First-principles data

La3Ag3As4 (I-43d) was studied in DFT (r2SCAN), where its unit cell volume equals 947.2 Å³ and its number of atoms in the cell equals 40.
Within DFT (r2SCAN), RuAs3 (Im-3, No. 204) is found to have a cell volume (Z = 8) of 617.0 Å³ and a volume per atom of 19.28 Å³.
cobalt ludwigite (Co3O2(BO3)) was studied in r2SCAN+U, where its unit cell volume (Z = 4) equals 331.6 Å³.
Within PET-OMat-S (machine-learned potential), TiNb3P4 (Pmm2, No. 25) is found to have a unit cell volume of 122.5 Å³ and a number of formula units Z of 1.